Computed values

compound; space group; theory; nearest-neighbour Cl–Cl distance [angstrom]; minimum silver–chlorine bond distance d_min [angstrom]; minimum sodium–chlorine bond distance d_min [angstrom]
NaAgCl5; C2/c; r2SCAN+rVV10; 2.04; 2.39; 2.70